Simulation summary

| compound | symmetry | theory | result |
|---|---|---|---|
| CrWO4 | Cmmm | r2SCAN+U | mean phonon frequency ⟨ω⟩ for Cr atoms 312 cm^-1; mean phonon frequency ⟨ω⟩ for W atoms 186 cm^-1; mean phonon frequency ⟨ω⟩ for O atoms 486 cm^-1 |
| YNi2SbO6 | R3 | r2SCAN+U | mean phonon frequency ⟨ω⟩ for Y atoms 187 cm^-1; mean phonon frequency ⟨ω⟩ for Ni atoms 219 cm^-1; mean phonon frequency ⟨ω⟩ for Sb atoms 240 cm^-1; mean phonon frequency ⟨ω⟩ for O atoms 449 cm^-1 |